DFT results

| Formula | Symmetry | Method | Remark | Result |
|---|---|---|---|---|
| ordered Sr0.25Ca0.75S | Cmmm | r²SCAN | - | elastic constant (C44) 33.3 GPa; elastic constant (C55) 54.0 GPa; elastic constant (C66) 33.6 GPa |
| V4HgO10 | C2/m | r2SCAN+U | - | elastic constant (C11) 56.7 GPa; elastic constant (C12) 42.2 GPa; elastic constant (C13) 42.4 GPa; elastic constant (C22) 235 GPa; elastic constant (C23) 86.3 GPa; elastic constant (C33) 144 GPa |
| Ru3Nb2Ta | Pmma | r²SCAN | - | elastic constant (C11) 376 GPa; elastic constant (C12) 145 GPa; elastic constant (C13) 216 GPa; elastic constant (C22) 441 GPa; elastic constant (C23) 169 GPa; elastic constant (C33) 389 GPa |
| Hf2Sc3Sb3 | P63/mcm | r²SCAN | - | elastic constant (C11) 169 GPa; elastic constant (C12) 81.6 GPa; elastic constant (C13) 39.5 GPa; elastic constant (C33) 206 GPa; elastic constant (C44) 44.7 GPa |
| Fr2YbBr4 | I4/mmm | r2SCAN+rVV10 | - | elastic constant (C11) 43.7 GPa; elastic constant (C12) 5.9 GPa; elastic constant (C13) 8.0 GPa; elastic constant (C33) 37.2 GPa; elastic constant (C44) 2.4 GPa; elastic constant (C66) 8.0 GPa |
| CuTiSc | P4/nmm | r²SCAN | - | elastic constant (C11) 150 GPa; elastic constant (C12) 54.4 GPa; elastic constant (C13) 79.3 GPa; elastic constant (C33) 152 GPa; elastic constant (C44) 47.8 GPa; elastic constant (C66) 36.3 GPa |
| ordered Ba0.5Ca0.5PtSn2 | Amm2 | r²SCAN | - | elastic constant (C44) 18.5 GPa; elastic constant (C55) 16.2 GPa; elastic constant (C66) 53.3 GPa |
| Ga2AgCa | Cmcm | r²SCAN | - | elastic constant (C44) 44.4 GPa; elastic constant (C55) 50.1 GPa; elastic constant (C66) 29.5 GPa |
| InIrSc2 | P4/mmm | r²SCAN | - | elastic constant (C11) 190 GPa; elastic constant (C12) 41.2 GPa; elastic constant (C13) 79.5 GPa; elastic constant (C33) 125 GPa; elastic constant (C44) 64.9 GPa; elastic constant (C66) 54.5 GPa |
| La2SiO4I2 | P-1 | r2SCAN+rVV10 | - | elastic constant (C45) -0.3 GPa; elastic constant (C46) 0.6 GPa; elastic constant (C56) 1.0 GPa |
| Al4Au2CaSi | P4/nmm | r²SCAN | - | elastic constant (C11) 143 GPa; elastic constant (C12) 72.7 GPa; elastic constant (C13) 77.9 GPa; elastic constant (C33) 163 GPa; elastic constant (C44) 54.8 GPa; elastic constant (C66) 73.0 GPa |
| sodium hydrogen difluoride | R-3m | r²SCAN | - | elastic constant (C11) 48.4 GPa; elastic constant (C12) 20.9 GPa; elastic constant (C13) 31.8 GPa; elastic constant (C33) 109 GPa; elastic constant (C44) 4.5 GPa; elastic constant (C14) -1.3 GPa |
| Bi2Ba3O7 | I4/mmm | r²SCAN | - | elastic constant (C11) 190 GPa; elastic constant (C12) 53.3 GPa; elastic constant (C13) 64.7 GPa; elastic constant (C33) 194 GPa; elastic constant (C44) 44.5 GPa; elastic constant (C66) 44.2 GPa |
| NiHgF6 | R-3 | r2SCAN+U | - | elastic constant (C11) 56.8 GPa; elastic constant (C12) 18.6 GPa; elastic constant (C13) 31.7 GPa; elastic constant (C33) 70.4 GPa; elastic constant (C44) 25.1 GPa; elastic constant (C14) -10.1 GPa |
| ordered Hf0.5Ti0.5FeRhAl | P-4m2 | r²SCAN | - | elastic constant (C11) 374 GPa; elastic constant (C12) 120 GPa; elastic constant (C13) 120 GPa; elastic constant (C33) 377 GPa; elastic constant (C44) 127 GPa; elastic constant (C66) 130 GPa |
| La4Pd12Al | Im-3m | r²SCAN | - | elastic constant (C11) 164 GPa; elastic constant (C12) 98.0 GPa; elastic constant (C44) 23.1 GPa |
| Ni3Gd | R-3m | r²SCAN | - | elastic constant (C11) 221 GPa; elastic constant (C12) 111 GPa; elastic constant (C13) 88.4 GPa; elastic constant (C33) 235 GPa; elastic constant (C44) 56.9 GPa; elastic constant (C14) 9.3 GPa |
| Ba4Ag3In | Pmm2 | r²SCAN | - | elastic constant (C11) 29.4 GPa; elastic constant (C12) 19.1 GPa; elastic constant (C13) 17.2 GPa; elastic constant (C22) 42.3 GPa; elastic constant (C23) 15.6 GPa; elastic constant (C33) 30.6 GPa |
| Ga2CaI8 | C2/m | r2SCAN+rVV10 | elastically unstable | elastic constant (C11) 14.9 GPa; elastic constant (C12) 9.6 GPa; elastic constant (C13) 5.8 GPa; elastic constant (C22) 9.0 GPa; elastic constant (C23) 5.9 GPa; elastic constant (C33) 23.0 GPa |
| yttrium(III) sulfate | C2/c | r²SCAN | - | elastic constant (C46) -4.9 GPa |
| Pt2LaO4 | I41/a | r²SCAN | - | elastic constant (C16) 28.7 GPa |
| Nb3Ta2B6 | Cmmm | r²SCAN | - | elastic constant (C11) 579 GPa; elastic constant (C12) 131 GPa; elastic constant (C13) 178 GPa; elastic constant (C22) 583 GPa; elastic constant (C23) 166 GPa; elastic constant (C33) 502 GPa |
| C10H14Cd2Cl4CuN4O8 | P-1 | r2SCAN+rVV10 | - | elastic constant (C24) 9.9 GPa; elastic constant (C25) 3.8 GPa; elastic constant (C26) 0.4 GPa; elastic constant (C34) 4.4 GPa; elastic constant (C35) 8.7 GPa; elastic constant (C36) 3.0 GPa |
| Al3PdRu2 | P4/mmm | r²SCAN | - | elastic constant (C11) 339 GPa; elastic constant (C12) 137 GPa; elastic constant (C13) 126 GPa; elastic constant (C33) 346 GPa; elastic constant (C44) 104 GPa; elastic constant (C66) 132 GPa |